1. RbF in Fm-3m: DFT-LDA cell volume V 163.4 Å³, number of atoms in the cell 8